Computed values

According to r²SCAN+rVV10, Bi2SiTe4 (space group R-3m, #166) has a total magnetization of 0.00 μB per formula unit.
According to HSE, Nb2O5 (space group Pbam, #55) has a total magnetization of 0.00 μB per formula unit.